crystal & symmetry & functional & remark & result \\
\hline
wurtzite SZn & P6$_3$mc & PBEsol & - & unit cell volume (Z = 2) 77.00 Å³; volume per atom 19.25 Å³ \\
BrCs$_3$H$_2$ & P-3m1 & r2SCAN+rVV10 & - & unit cell volume (6 atoms) 217.3 Å³ \\
AlGa$_2$InSb$_4$ & R3m & rVV10 & - & unit cell volume (hexagonal axes) 773.6 Å³; number of atoms in the cell 24 \\
BaMg$_2$Sb$_2$ & C2/m & PBEsol & - & unit cell volume (10 atoms) 316.4 Å³ \\
AlTe & C2/m & rev-vdW-DF2 & - & unit cell volume 254.9 Å³; number of formula units Z 4; volume per atom 31.86 Å³ \\
AuCuTaZn & F-43m & r2SCAN & - & unit cell volume (16 atoms) 244.4 Å³ \\
AsNa$_3$ & P6$_3$/m & r2SCAN+rVV10 & - & unit cell volume (8 atoms) 236.8 Å³; volume per atom 29.60 Å³ \\
ordered ZnSe$_{0.25}$S$_{0.75}$ & Cm & PBEsol & - & unit cell volume 320.3 Å³; number of atoms in the cell 16; volume per atom 20.02 Å³ \\
hexagonal close-packed Ni & - & SOGGA & - & unit cell volume (2 atoms) 20.65 Å³ \\
ordered Na$_{1.5}$Li$_{1.5}$P & P3m1 & PBE & - & unit cell volume (8 atoms) 155.5 Å³; volume per atom 19.44 Å³ \\
Na3In3Se4S2 & C2/m & SOGGA11 & - & unit cell volume (24 atoms) 579.9 Å³ \\
Ni2AuSn & Amm2 & SevenNet-0 (machine-learned potential) & doubtful: it relaxed to a cell whose proportions differ from the given one's by over 8% & unit cell volume (16 atoms) 247.9 Å³; volume per atom 15.49 Å³ \\
Os$_{13}$Si$_3$Zr$_8$ & P-3m1 & r2SCAN & - & unit cell volume 393.1 Å³; number of formula units Z 1 \\
Li4WO5 & I4 & HSE06 & - & unit cell volume 178.3 Å³; number of atoms in the cell 20 \\
AlCuGaZn & Cmme & PBEsol & - & unit cell volume 228.3 Å³; number of atoms in the cell 16 \\
N$_6$NbTi$_2$W$_3$ & P3m1 & RPBE & - & unit cell volume (12 atoms) 124.0 Å³ \\
Ag$_2$CuS$_4$Sb & I-42m & PET-OMat-S (machine-learned potential) & - & unit cell volume 366.5 Å³; number of formula units Z 2; volume per atom 22.91 Å³ \\
AgScSi & P-6m2 & MACE-MPA-0 (machine-learned potential) & - & unit cell volume (Z = 1) 53.69 Å³ \\
AgInMgSSe$_2$ & Cm & PBEsol & - & unit cell volume (12 atoms) 308.2 Å³ \\
C$_3$Hf$_5$P$_2$ & R-3m & HSE06 & - & unit cell volume (hexagonal axes, Z = 3) 437.7 Å³ \\
CrInMo$_2$O$_6$ & R3 & r2SCANh & - & unit cell volume (hexagonal axes, 30 atoms) 339.0 Å³ \\
AgPd$_3$Ti$_2$ & P4mm & BEEF-vdW & - & unit cell volume (6 atoms) 97.55 Å³; volume per atom 16.26 Å³ \\
O$_2$S & Aea2 & PET-OMat-S+D3(BJ) (machine-learned potential) & - & unit cell volume (12 atoms) 214.9 Å³ \\
MoN$_3$TiZr & P312 & r2SCAN & - & unit cell volume 128.0 Å³; number of formula units Z 2 \\